{"formula": "PuHICl", "sg": "R3m", "xc": "r2SCAN+rVV10", "exfoliation energy (E_exf) [meV Å⁻²]": 13.9, "energy cost per atom of exfoliating a layer [meV/atom]": 48, "electrostatic potential step across the monolayer [eV]": 0.13, "monolayer thickness t (top to bottom atomic plane) [Å]": 3.90}
{"formula": "antimony(III) oxyfluoride (SbOF)", "sg": "Pbca", "xc": "r2SCAN+rVV10", "exfoliation energy (E_exf) [meV Å⁻²]": 30.3, "energy cost per atom of exfoliating a layer [meV/atom]": 80, "monolayer E_vac − E_VBM [eV]": 6.53, "electron affinity EEA of the free-standing monolayer [eV]": 2.29}
{"formula": "V2MoTe5Se", "sg": "Cm", "xc": "r2SCAN+rVV10", "exfoliation energy (E_exf) [meV Å⁻²]": 22.3, "energy cost per atom of exfoliating a layer [meV/atom]": 81, "exfoliation energy relative to a lower-energy bulk stacking [meV Å⁻²]": 22.7, "electrostatic potential step across the monolayer [eV]": 0.13}
{"formula": "CdVI4", "sg": "C2/m", "xc": "r2SCAN+U+rVV10", "exfoliation energy (E_exf) [meV Å⁻²]": 12.8, "energy cost per atom of exfoliating a layer [meV/atom]": 65, "monolayer E_vac − E_VBM [eV]": 5.99}
{"formula": "HfSiTe", "sg": "P4/nmm", "xc": "r2SCAN+D4", "exfoliation energy (E_exf) [meV Å⁻²]": 20.2}
{"formula": "LuTeBr", "sg": "Pmmn", "xc": "r2SCAN+rVV10", "exfoliation energy (E_exf) [meV Å⁻²]": 13.5, "energy cost per atom of exfoliating a layer [meV/atom]": 55, "monolayer E_vac − E_VBM [eV]": 5.51}
{"formula": "DyErGeCl2", "sg": "P3m1", "xc": "r2SCAN+rVV10", "remark": "4f levels left out", "exfoliation energy (E_exf) [meV Å⁻²]": 13.8, "energy cost per atom of exfoliating a layer [meV/atom]": 39, "electrostatic potential step across the monolayer [eV]": 0.06, "monolayer thickness t (top to bottom atomic plane) [Å]": 6.30}
{"formula": "BaRuB", "sg": "P4/nmm", "xc": "vdW-DF3-opt2", "exfoliation energy (E_exf) [meV Å⁻²]": 36.1}